DFT results

Compound; Symmetry; Case; Method; Remark; Electronic heat capacity coefficient γ [mJ/(mol K²)]
TiNiP; P6̄m2; -; PBEsol+DMFT; -; 6.705
CoCuIn₃; P3m1; -; PBEsol+DMFT; -; 6.605
Co₂Pt₂Cu; Imm2; -; PBEsol+DMFT; -; 105.45
RuIr₂Cu; P4/mmm; -; PBEsol+DMFT; -; 7.552
TiVZn4; P4/mmm; (110) surface, 3.8 Å film; PBEsol+DMFT; -; 57.552
CaNi4Si6; I-42m; -; PBEsol+DMFT; -; 10.20
ScNiP; Pnma; (100) surface, 12.5 Å film; PBEsol+DMFT; -; 1.911
SmNi₂Sb₂(100) surface; P4/nmm; 4.4 Å film; PBEsol+DMFT; not the ground state; 7.705
TiV2N; P4/nmm; -; PBEsol+DMFT; -; 8.804
TaMnIrNi; Pmmm; -; PBEsol+DMFT; -; 35.296
Sr₂TaTiNi₂As₄; C222; -; PBEsol+DMFT; -; 16.52
Hf₂Ni₂Zn₃; C2/m; -; PBEsol+DMFT; -; 11.186